Calculated properties

compound  space group  theory  result
monoclinic Nb2WVC4  Cm  DFT-PBEsol  D(E) averaged from about 0.2 eV below to about 0.2 eV above EF 0.666 states/eV per atom; shear modulus (VRH average) 153.1 GPa; Hill-averaged Young's modulus 394.7 GPa; polycrystalline Poisson's ratio ν (Hill average) 0.289; polycrystalline P-wave velocity 7.469 km s⁻¹; transverse acoustic velocity vT in polycrystalline form 4.070 km s⁻¹
monoclinic Y6P3Se2S  C2/m  DFT-r2SCAN  C46 -9.2 GPa